Simulation summary

[r2SCAN+rVV10] orthorhombic CsGeBr₂Cl (Cmcm): calculated Kane energy of the transition across the least direct gap = 2.90 eV
[r2SCAN] NaTaMoO6 (R3): calculated Kane energy of the transition across the least direct gap = 0.07 eV
[r2SCAN] Au2Se (Pn-3m): calculated Kane energy of the transition across the least direct gap = 0.00 eV
[r2SCAN+rVV10] tetragonal Ba₂ZnN₂ (I4/mmm): calculated Kane energy of the transition across the least direct gap = 0.00 eV
[r2SCAN] monoclinic barium amide (C2/m), gap: G0W0, wavelength: 589, thickness: 500: calculated Kane energy of the transition across the least direct gap = 1.81 eV
[r2SCAN+rVV10] hexagonal NaNbTe₂ (P6₃/mmc): calculated Kane energy of the transition across the least direct gap = 1.83 eV
[r2SCAN] orthorhombic BaNb₂O₄ (Pbcm), gap: HSE06, wavelength: 589, thickness: 500: calculated Kane energy of the transition across the least direct gap = 0.52 eV
[r2SCAN] orthorhombic Cd₂ZnO₃ (Cmc2₁): calculated Kane energy of the transition across the least direct gap = 2.83 eV, calculated height of the onset of absorption above the band gap = 0.08 eV
[r2SCAN] orthorhombic Ba₂CdSe₃ (Pnma): calculated Kane energy of the transition across the least direct gap = 1.85 eV
[r2SCAN] Sr8Al12O21Te2 (Pm): calculated Kane energy of the transition across the least direct gap = 0.73 eV
[r2SCAN] cubic Cd₂Al₃O₆ (I-43m): calculated Kane energy of the transition across the least direct gap = 1.63 eV
[r2SCAN+rVV10] Ag2HgI4 (I-4), gap: HSE06, wavelength: 450, thickness: 500: calculated Kane energy of the transition across the least direct gap = 3.15 eV
[r2SCAN] SrHI (P4/nmm), gap: HSE06, wavelength: 532, thickness: 500: calculated Kane energy of the transition across the least direct gap = 0.00 eV
[r2SCAN] CsSnP (P3m1), gap: HSE06, wavelength: 589, thickness: 500: calculated Kane energy of the transition across the least direct gap = 1.10 eV
[r2SCAN+U] KFeMo2O8 (P-3m1), gap: HSE06, wavelength: 589, thickness: 500: calculated Kane energy of the transition across the least direct gap = 0.00 eV
[r2SCAN] tetragonal magnesium molybdate (P-42₁m), gap: HSE06, wavelength: 589, thickness: 500: calculated Kane energy of the transition across the least direct gap = 0.00 eV